Computed values

## SnRhBaGe [P4/nmm]
r²SCAN results
energy above the convex hull: 104 meV/atom
cohesive energy (E_coh): 4.33 eV per atom
DOS at EF: 0.38 per eV per atom
band-structure Sommerfeld coefficient γ_band: 3.60 mJ/(mol K²)
mass density: 6.60 g/cm³
formation energy with SOC: -0.672 eV per atom

## BiBa4Br3 [Cmmm]
r²SCAN+rVV10 results
energy above the convex hull: 47 meV/atom
cohesive energy (E_coh): 3.78 eV per atom
DOS at EF: 0.49 per eV per atom
band-structure Sommerfeld coefficient γ_band: 9.28 mJ/(mol K²)
mass density: 5.39 g/cm³
formation energy with SOC: -1.783 eV per atom

## SnGa5Ca2 [Cmcm]
r²SCAN results
energy above the convex hull: 59 meV/atom
cohesive energy (E_coh): 3.13 eV per atom
DOS at EF: 0.31 per eV per atom
band-structure Sommerfeld coefficient γ_band: 5.76 mJ/(mol K²)
mass density: 5.15 g/cm³
formation energy with SOC: -0.429 eV per atom

## Cu5La2Ge3 [Ibam]
r²SCAN results
energy above the convex hull: 51 meV/atom
cohesive energy (E_coh): 4.37 eV per atom
DOS at EF: 0.48 per eV per atom
band-structure Sommerfeld coefficient γ_band: 11.4 mJ/(mol K²)
mass density: 7.58 g/cm³

## Tl3Fr2Sb [C2/c]
r²SCAN results
energy above the convex hull: 14 meV/atom
DOS at EF: 0.36 per eV per atom
band-structure Sommerfeld coefficient γ_band: 5.04 mJ/(mol K²)
mass density: 7.19 g/cm³
formation energy with SOC: -0.289 eV per atom

## CuFe3Zr2 [P63/mmc]
r²SCAN results
energy above the convex hull: 64 meV/atom
cohesive energy (E_coh): 5.01 eV per atom
DOS at EF: 0.72 per eV per atom
band-structure Sommerfeld coefficient γ_band: 10.26 mJ/(mol K²)
mass density: 7.75 g/cm³

## MoBiS [C2/m]
r²SCAN+rVV10 results
energy above the convex hull: 56 meV/atom
cohesive energy (E_coh): 4.31 eV per atom
DOS at EF: 0.25 per eV per atom
band-structure Sommerfeld coefficient γ_band: 1.77 mJ/(mol K²)
mass density: 8.51 g/cm³
formation energy with SOC: -0.426 eV per atom

## Sc2FeRhGa4 [Amm2]
r²SCAN results
energy above the convex hull: 93 meV/atom
cohesive energy (E_coh): 4.29 eV per atom
DOS at EF: 0.40 per eV per atom
band-structure Sommerfeld coefficient γ_band: 7.60 mJ/(mol K²)
mass density: 6.72 g/cm³

## CaMg2Au4 [Immm]
r²SCAN results
energy above the convex hull: 50 meV/atom
cohesive energy (E_coh): 3.37 eV per atom
DOS at EF: 0.29 per eV per atom
band-structure Sommerfeld coefficient γ_band: 4.76 mJ/(mol K²)
mass density: 10.2 g/cm³
formation energy with SOC: -0.628 eV per atom

## AlZn4Ba4 [P42/n]
r²SCAN results
energy above the convex hull: 98 meV/atom
cohesive energy (E_coh): 2.08 eV per atom
DOS at EF: 0.87 per eV per atom
band-structure Sommerfeld coefficient γ_band: 18.45 mJ/(mol K²)
mass density: 4.63 g/cm³

## AlWZr [Imma]
r²SCAN results
energy above the convex hull: 83 meV/atom
cohesive energy (E_coh): 6.04 eV per atom
DOS at EF: 0.75 per eV per atom
band-structure Sommerfeld coefficient γ_band: 5.31 mJ/(mol K²)
mass density: 9.31 g/cm³
formation energy with SOC: -0.283 eV per atom

## Ti3Fe2Ga3 [P-62m]
r²SCAN results
energy above the convex hull: 88 meV/atom
cohesive energy (E_coh): 4.31 eV per atom
DOS at EF: 0.60 per eV per atom
band-structure Sommerfeld coefficient γ_band: 11.28 mJ/(mol K²)
mass density: 6.58 g/cm³

## BaNiGe3 [I4mm]
r²SCAN results
energy above the convex hull: 42 meV/atom
cohesive energy (E_coh): 4.11 eV per atom
DOS at EF: 0.35 per eV per atom
band-structure Sommerfeld coefficient γ_band: 4.15 mJ/(mol K²)
mass density: 6.78 g/cm³

## La3Cu2Ga9 [Immm]
r²SCAN results
energy above the convex hull: 84 meV/atom
cohesive energy (E_coh): 3.77 eV per atom
DOS at EF: 0.43 per eV per atom
band-structure Sommerfeld coefficient γ_band: 14.3 mJ/(mol K²)
mass density: 7.09 g/cm³

## Ru2GaGe [P4/mmm]
r²SCAN results
energy above the convex hull: 8 meV/atom
cohesive energy (E_coh): 5.12 eV per atom
DOS at EF: 0.47 per eV per atom
band-structure Sommerfeld coefficient γ_band: 4.40 mJ/(mol K²)
mass density: 10.6 g/cm³

## Cu3Bi2O8 [P21/c]
r²SCAN results
energy above the convex hull: 93 meV/atom
cohesive energy (E_coh): 3.79 eV per atom
DOS at EF: 0.33 per eV per atom
band-structure Sommerfeld coefficient γ_band: 10.1 mJ/(mol K²)
mass density: 7.45 g/cm³
formation energy with SOC: -0.719 eV per atom